DFT results

- CuPt-ordered Ga₂AsP: r²SCAN constant-volume heat capacity (Cv, 50 K) 22.0 J/(mol K), constant-volume heat capacity (Cv, 100 K) 50.8 J/(mol K), constant-volume heat capacity (Cv, 200 K) 80.0 J/(mol K), constant-volume heat capacity (Cv, 298 K) 90.0 J/(mol K), constant-volume heat capacity (Cv, 600 K) 97.2 J/(mol K), constant-volume heat capacity (Cv, 1000 K) 98.8 J/(mol K)
- Sc₂Ni₃Si₄ (Cmce): r²SCAN convex hull distance ΔE_hull 25 meV/atom, cohesive energy 5.29 eV per atom, total density of states (TDOS) at EF 0.46 per eV per atom, γ_band 9.81 mJ/(mol K²), mass density 5.20 g/cm3
- Ca₂IrNi₃P₄ (P4̄m2): PBEsol+DMFT Sommerfeld coefficient γ 15.78 mJ/(mol K²)
- CrB-type vanadium monoboride (VB): PBEsol+DMFT Sommerfeld coefficient γ 1.778 mJ/(mol K²)
- Pu₂HCl₃ (C2/m): r²SCAN+U convex hull distance ΔE_hull 0.0 meV/atom, total density of states (TDOS) at EF 0.72 per eV per atom, γ_band 10.14 mJ/(mol K²), mass density 6.65 g/cm3, DOS at EF with SOC 0.59 per eV per atom
- Cr₃CN (Cmcm): r²SCAN convex hull distance ΔE_hull 123 meV/atom, cohesive energy 4.80 eV per atom, total density of states (TDOS) at EF 0.49 per eV per atom, γ_band 5.75 mJ/(mol K²), mass density 6.35 g/cm3
- CaZn₂Al₂ (I4/mmm): r²SCAN convex hull distance ΔE_hull 0.0 meV/atom, cohesive energy 2.78 eV per atom, total density of states (TDOS) at EF 0.34 per eV per atom, γ_band 4.00 mJ/(mol K²), mass density 3.93 g/cm3
- MnAl₂Ge (Cmcm), -3% biaxial strain in the (010) plane: PBEsol+DMFT Sommerfeld coefficient γ 17.104 mJ/(mol K²)
- AgCu₂SiF₈ (P1̄): r²SCAN constant-volume heat capacity (Cv, 50 K) 70 J/(mol K), constant-volume heat capacity (Cv, 100 K) 131 J/(mol K), constant-volume heat capacity (Cv, 200 K) 206 J/(mol K), constant-volume heat capacity (Cv, 298 K) 245 J/(mol K), constant-volume heat capacity (Cv, 600 K) 282 J/(mol K), constant-volume heat capacity (Cv, 1000 K) 293 J/(mol K)
- Sr₂TiNbO₆ (I4/m), +3% uniaxial strain along [110], other dimensions held: PBEsol+DMFT Sommerfeld coefficient γ 8.34 mJ/(mol K²)
- non-crystalline S₀.₅Ge₀.₃₆Te₀.₁₄: r²SCAN+rVV10 (remark: a learned potential made the glass) phonon entropy Sph (T = 300 K) 4.13 k_B per atom, phonon zero-point energy 36.8 meV/atom
- Mg2Pd3Ag2 (R-3m): r²SCAN convex hull distance ΔE_hull 94 meV/atom, cohesive energy 3.44 eV per atom, total density of states (TDOS) at EF 0.27 per eV per atom, γ_band 4.55 mJ/(mol K²), mass density 8.14 g/cm3